{"compound": "orthorhombic AuGeS", "space_group": "Pca2_1, orthorhombic", "method": "r²SCAN", "energy above the convex hull [meV atom⁻¹]": 67, "crystal binding energy relative to isolated atoms [eV per atom]": 3.55, "D(EF) [per eV per atom]": 0.29, "γ_bare [mJ/(mol K²)]": 2.04, "D_calc [g/cm^3]": 8.47, "formation energy per atom including spin-orbit coupling [eV per atom]": -0.145}
{"compound": "trigonal Sr2Ag6Sn", "space_group": "P-3m1, trigonal", "method": "r²SCAN", "energy above the convex hull [meV atom⁻¹]": 66, "crystal binding energy relative to isolated atoms [eV per atom]": 2.92, "D(EF) [per eV per atom]": 0.40, "γ_bare [mJ/(mol K²)]": 8.37, "D_calc [g/cm^3]": 7.52, "formation energy per atom including spin-orbit coupling [eV per atom]": -0.246}
{"compound": "orthorhombic Zr3GeAs2", "space_group": "Immm, orthorhombic", "method": "r²SCAN", "energy above the convex hull [meV atom⁻¹]": 30, "crystal binding energy relative to isolated atoms [eV per atom]": 5.60, "D(EF) [per eV per atom]": 0.46, "γ_bare [mJ/(mol K²)]": 6.48, "D_calc [g/cm^3]": 6.74}
{"compound": "rhombohedral BaRh4O8", "space_group": "R-3m, rhombohedral", "method": "r²SCAN", "energy above the convex hull [meV atom⁻¹]": 61, "crystal binding energy relative to isolated atoms [eV per atom]": 4.86, "D(EF) [per eV per atom]": 0.33, "γ_bare [mJ/(mol K²)]": 10.1, "D_calc [g/cm^3]": 5.67}
{"compound": "trigonal Ni2TeS2", "space_group": "P3, trigonal", "method": "PET-OMat, harmonic, on a structure that the potential relaxed and DFT didn't", "upper-to-lower edge frequency ratio of the lowest phonon band gap (machine-learning potential, 1 if no gap)": 1, "vibrational zero-point energy calculated with a machine learning force field [meV atom⁻¹]": 38.8, "vibrational contribution to the entropy at T = 298 K (ML potential) [J/(mol K)]": 147.0}
{"compound": "tetragonal V2CoRh", "space_group": "P4/mmm, tetragonal", "method": "r²SCAN", "energy above the convex hull [meV atom⁻¹]": 87, "crystal binding energy relative to isolated atoms [eV per atom]": 5.09, "D(EF) [per eV per atom]": 1.01, "γ_bare [mJ/(mol K²)]": 9.52, "D_calc [g/cm^3]": 8.70}
{"compound": "orthorhombic Ce3Rh2Ge2", "space_group": "Pbcm, orthorhombic", "method": "r²SCAN", "energy above the convex hull [meV atom⁻¹]": 0.0, "crystal binding energy relative to isolated atoms [eV per atom]": 5.29, "D(EF) [per eV per atom]": 1.06, "γ_bare [mJ/(mol K²)]": 17.50, "D_calc [g/cm^3]": 8.35}
{"compound": "rhombohedral Na6WO6", "space_group": "R-3, rhombohedral", "method": "r²SCAN", "Cv (T = 50 K) [J/(mol K)]": 34, "Cv (T = 100 K) [J/(mol K)]": 112, "Cv (T = 200 K) [J/(mol K)]": 217, "Cv (T = 298 K) [J/(mol K)]": 264, "Cv (T = 600 K) [J/(mol K)]": 307, "Cv (T = 1000 K) [J/(mol K)]": 317}